| compound | space group | functional | net magnetic moment [μB/formula unit] |
|---|---|---|---|
| AgSn<sub>2</sub>Bi<sub>3</sub> | R3m | r2SCAN+rVV10 | 0.00 |
| MnP<sub>2</sub>O<sub>7</sub> | P2<sub>1</sub>/c | r2SCAN+U | 0.00 |